Computed values

| formula | space group | case | method | remark | result | experiment |
|---|---|---|---|---|---|---|
| AcSCl | F-43m | +1% biaxial strain in the (111) plane, other dimensions held | BEEF-vdW | - | lowest optical-branch frequency at the BZ center (negative for an imaginary mode) 135.1 1/cm | - |
| ilmenite-type ZnTiO3 | R-3 | F on O's site | HSE06 hybrid DFT | further charges may be stable | (+/0) charge transition level above the VBM 3.94 eV; (+/0) charge transition level below the CBM 0.94 eV | - |
| orthorhombic Ti₃PdPt₂Zn₂Al | Amm2 | - | r2SCAN meta-GGA | - | average volume per atom 15 Å3/atom | - |
| SmIrIn2 | Cmcm | - | r2SCAN meta-GGA | - | temperature coefficient of resistivity at 300 K 0.34 % per K; volume resistivity at 77 K 7.3 micro-ohm cm; resistivity of a 8 nm nanowire along the most favorable of the three axes at 300 K 43 micro-ohm cm; current-weighted MFP at 300 K 4.8 nm; transport relaxation time τtr (Drude model, 300 K) 8.3 fs; κel at 300 K from the Wiedemann–Franz relation 21 W/(m K) | - |
| orthorhombic rubidium copper scandium selenide (RbCuScSe₃) | Cmcm | - | r²SCAN+rVV10 | - | ε″ (interband, 0.5 eV) 16; ε″ (interband, 0.75 eV) 10; ε″ (interband, 1 eV) 2.9; ε″ (interband, 1.25 eV) 2.2; ε″ (interband, 1.5 eV) 1.6; ε″ (interband, 2 eV) 1.2 | - |
| orthorhombic potassium chromium sulfide (K₃CrS₄) | Fmm2 | - | r²SCAN+rVV10 | - | plasma frequency ωp 1.12 eV; root-mean-square Fermi velocity 1.40 ×10⁵ m/s; figure of merit ρ0λ 59.6 ×10⁻¹⁶ Ω m²; minimum unscreened plasma frequency 0.79 eV; ωp,max 1.31 eV; ρ0λ along the best axis 46.2 ×10⁻¹⁶ Ω m² | - |
| RbI (100) [Fm3̄m] with a Pt₂Si (100) [I4/mmm] overlayer | - | - | r²SCAN+rVV10 | this method failed a lab check: work of separation | work of separation (WoS) 0.45 J/m^2 | - |
| tetragonal BiZrGe₂O₈ | I4̄m2 | - | r2SCAN meta-GGA | - | real part of the dielectric function at 633 nm 4.6; ε″(633 nm) 1.4 | - |
| tetragonal Hf-Ga compound HfGa₂ | I4₁/amd | - | r2SCAN meta-GGA | - | minimum Ga–Ga interatomic distance 2.74 angstrom; closest Hf–Ga contact distance 2.76 angstrom | - |
| orthorhombic Cu₂CdSnSe₂S₂ | Fmm2 | point defect Mg_Cu | r²SCAN with HSE06 band edges | - | (+/0) charge transition level above the VBM 0.85 eV; (+/0) charge transition level below the CBM 0.01 eV | - |
| cubic lead magnesium molybdenum oxide (Pb₂MgMoO₆) | Fm3̄m | - | r²SCAN+U | - | formation energy per atom -1.9 eV/atom | - |
| P21/c As2Se3(010) on F-43m InP(110) | - | - | r²SCAN+rVV10 | - | work of separation (WoS) 0.427 J/m^2; closest atomic contact across the interface 2.93 angstrom; potential step due to the interface dipole -0.336 eV | - |
| tetragonal copper monoxide | P4₂/mmc | +4.5% biaxial strain in the (100) plane | r2SCAN meta-GGA | doubtful | lowest optical-branch frequency at the BZ center (negative for an imaginary mode) 168.1 1/cm | - |
| trigonal Sc₈Au₂C₃N₃ | P3̄m1 | - | r2SCAN meta-GGA | - | ε″ (interband, 0.5 eV) 58; ε″ (interband, 0.75 eV) 37; ε″ (interband, 1 eV) 24; ε″ (interband, 1.25 eV) 19; ε″ (interband, 1.5 eV) 14; ε″ (interband, 2 eV) 14 | - |
| monoclinic strontium silver neptunium sulfide (Sr₂Ag₂NpS₅) | C2/m | - | r2SCAN meta-GGA | - | n-type DOS effective mass 13 m0; electron effective density of states (Nc) at 300 K 1.1e+21 cm⁻³; energy difference from the first conduction band to the next with the same spin 0.00 eV; hole mass 1.6 m0; hole DOS effective mass 2.2 m0; Nv at 300 K 8.2e+19 cm⁻³ | - |
| Ti₃GeC₂ MAX phase | - | no spin | r2SCAN meta-GGA | - | shear modulus μ 137 GPa; modulus of elasticity in tension 331 GPa | Ti3GeC2 (P63/mmc): shear modulus = 145 GPa (polycrystal, 298 K, resonant ultrasound spectroscopy), Young's modulus = 347 GPa (polycrystal, 298 K, resonant ultrasound spectroscopy) |
| tetragonal Fe-Pd compound FePd₈ | I4/mmm | - | r2SCAN meta-GGA | - | magnetization M 0.7 μ_B/atom | - |
| hexagonal zirconium tungsten carbide (ZrW₂C) | P6₃/mmc | - | PET-OMat-S (machine-learned potential) | - | average volume per atom 15 Å3/atom | - |
| ZnBeO2 | Pna21 | - | r2SCAN meta-GGA | - | average volume per atom 9 Å3/atom | - |
| orthorhombic Mo-Pt compound MoPt₂ | Immm | -0.5% uniaxial strain along [100] | HSE06 hybrid DFT | - | computed bandgap 0.0 eV | - |
| RbBiMn2Cl8 | P-1 | - | r²SCAN+U+rVV10 | - | hull distance 81 meV/atom; density 3.37 g/cm³; formation enthalpy with spin-orbit coupling -1.484 eV/atom | - |
| BaAgIn3 | I4mm | - | r2SCAN meta-GGA | - | single-crystal elastic constant C11 77.6 GPa; single-crystal elastic constant C12 16.5 GPa; single-crystal elastic constant C13 38.5 GPa; single-crystal elastic constant C33 72.1 GPa; single-crystal elastic constant C44 27.0 GPa; single-crystal elastic constant C66 21.1 GPa | - |
| orthorhombic Ni-Ru-Al compound NiRu₅Al₆ | Immm | - | r2SCAN meta-GGA | - | Vzz at the Ni nucleus 1.98 ×10²¹ V/m²; EFG asymmetry parameter η at the Ni site 0.43; Ni quadrupolar coupling constant CQ (absolute value) 7.75 MHz; highest nuclear quadrupole resonance frequency of nickel 3.99 MHz | - |
| hexagonal Gd(HSO₄)₃ | P6₃ | - | r2SCAN meta-GGA | - | closest H–O contact distance 0.98 angstrom; closest S–O contact distance 1.44 angstrom; closest Gd–O contact distance 2.38 angstrom | - |
| InGe2As | I-42d | (101) surface | r²SCAN+rVV10 | - | surface energy γ 0.8 J/m^2 | - |
| Pr3InO | Pm-3m | (111) surface, ending in half a plane of O over Pr3In | r2SCAN meta-GGA | - | displacement of surface oxygen atoms away from the middle of the slab -0.38 angstrom | - |
| Mg (101̄0) [P6₃/mmc] with a CoGa (110) [Pm3̄m] overlayer, coincidence cell 4 | - | - | r²SCAN+rVV10 | - | work of separation (WoS) 2.10 J/m^2; closest atomic contact across the interface 2.47 angstrom; contact potential across the interface 1.35 eV | - |
| tetragonal Ca-Ag-Al-Sn compound Ca₂Ag₃Al₄Sn | P4̄m2 | - | r2SCAN meta-GGA | - | mean net atomic charge of Ca from Bader analysis 1.41 e; mean net atomic charge of Ag from Bader analysis -1.74 e; mean net atomic charge of Al from Bader analysis 0.89 e; mean net atomic charge of Sn from Bader analysis -1.14 e | - |
| Tl3TmSc2Te6 | C2/m | - | r²SCAN+rVV10 | 4f levels left out | hull distance 2 meV/atom; density 7.12 g/cm³; formation enthalpy with spin-orbit coupling -1.084 eV/atom | - |
| tetragonal magnesium copper arsenide (MgCuAs) | P4/nmm | (111) slab | r2SCAN meta-GGA | - | valence band maximum below the vacuum level 4.5 eV | - |
| orthorhombic tantalum nickel carbide (Ta₃NiC) | Cmcm | - | r2SCAN meta-GGA | - | Bader volume averaged over Ta sites 14.2 Å3; Bader volume averaged over Ni sites 16.0 Å3; Bader volume averaged over C sites 11.2 Å3 | - |
| monoclinic SrIn(PO₄)₂ | C2/m | - | r2SCAN meta-GGA | - | closest P–O contact distance 1.53 angstrom; closest In–O contact distance 2.11 angstrom; closest Sr–O contact distance 2.54 angstrom | - |